formula & space group & case & functional & remark & result \\
\hline
LiLa$_2$TaO$_6$ & P2$_1$/c & - & r2SCAN & - & ε$_s$ 30.5 \\
AgScSe2 & R-3m & - & r²SCAN+rVV10 & - & ΔH$_f$ -1.25 eV per atom \\
RbCoRhS3 & P21/m & - & r²SCAN shifted to the HSE06 gap & - & static refractive index n(0) 2.72; ion-clamped dielectric constant 7.39; refractive index at a wavelength of 589 nm 3.26; long-wavelength birefringence 0.662; optical birefringence at 589 nm 1.408; direct absorption onset at α = 1 μm⁻¹ 2.25 eV \\
K$_3$AlP$_2$ & P-1 & potassium vacancy defect (VK), 2i site at (0.33, 0.62, 0.48), under the growth conditions most favorable for the defect & r²SCAN+rVV10 with HSE06 band edges & further charges may be stable & formation energy at the VBM for charge state -1 1.18 eV \\
Rb$_2$PdBr$_3$F & Amm2 & - & r²SCAN+rVV10 shifted to the HSE06 gap & - & refractive index n$_a$ at 589 nm 1.67; refractive index along the b axis at 589 nm 2.03; index of refraction for c-polarized light (589 nm) 1.89 \\
M-GdTaO$_4$ & - & - & r2SCAN & - & ΔE$_{hull}$ 0.0 meV per atom; cohesive energy per atom 7.40 eV per atom; density ρ 8.81 g/cm^3; spin-orbit-corrected formation energy per atom -3.504 eV per atom \\
ordered YGa$_{0.5}$Al$_{0.5}$ & P2$_1$/m & - & r2SCAN & - & aluminum 3p occupation number per atom 2.4; band center ε_3p − E$_F$ of occupied Al states -1.72 eV \\
BaNiO3-type BaZrSe$_3$ & - & hole-type charge carriers & r²SCAN with spin–orbit coupling & The undoped crystal's own electrons and holes change the coefficient by 10 μV/K or more up to 10¹⁹ per cm³ at 300 K, up to 10²⁰ at 600 K and up to 10²⁰ at 900 K, and the second set's often at heavier doping and lower temperature too. Those values hang on the gap, and on giving electrons and holes the same relaxation time. r2SCAN can close a real gap. HSE06 gives these bands a gap of 0.02 eV & max. power factor/τ (T = 300 K) 11 ×10¹⁰ W/(m K² s); max. power factor/τ (T = 600 K) 46 ×10¹⁰ W/(m K² s); max. power factor/τ (T = 900 K) 76 ×10¹⁰ W/(m K² s) \\
Mg2Pd2Si3 & C2/m & - & r2SCAN & - & imaginary part of the dielectric constant due to interband transitions at 0.5 eV 24; imaginary part of the dielectric constant due to interband transitions at 0.75 eV 32; imaginary part of the dielectric constant due to interband transitions at 1 eV 34; imaginary part of the dielectric constant due to interband transitions at 1.25 eV 23; imaginary part of the dielectric constant due to interband transitions at 1.5 eV 20; imaginary part of the dielectric constant due to interband transitions at 2 eV 18 \\
Ag$_2$TiV$_2$S$_6$ & C2/m & - & r²SCAN with spin–orbit coupling & - & orbital magnetic moment of titanium with spins along the b axis -0.004 μB; orbital magnetic moment of vanadium with spins along the b axis -0.025 μB \\
K3P & P63/mmc & - & r²SCAN+rVV10 & - & bulk modulus 17 GPa \\
Ti2TaFe3 & P4/mmm & - & r2SCAN & - & avg. Bader vol. (Ti) 9.9 Å³; avg. Bader vol. (Ta) 14.3 Å³; avg. Bader vol. (Fe) 15.7 Å³ \\
Sr$_2$Ge$_2$Se$_5$ & P2$_1$/c & selenium vacancy defect (VSe), at (0.1, 0.09, 0.94), Wyckoff 4e, for the growth condition that minimizes the defect's E$_f$ & r²SCAN+rVV10 with HSE06 band edges & further charges may be stable & formation energy with the Fermi level at midgap 0.83 eV \\
L11 PtAg & R-3m & - & HSE06 & - & volume 16.0 Å^3/atom \\
Ba$_3$Ag$_3$Sn & C2/m & - & r2SCAN & - & volume 35.5 Å^3/atom \\
NaAgSnI$_4$ & Imma & - & r²SCAN+rVV10 & - & electric field gradient V$_{zz}$ at Na 0.29 ×10²¹ V/m²; EFG asymmetry (Na) 0.39; Na NQCC (absolute value) 0.721 MHz; frequency of the uppermost Na NQR line 0.369 MHz; electric field gradient V$_{zz}$ at Ag -2.67 ×10²¹ V/m²; EFG asymmetry (Ag) 0.73 \\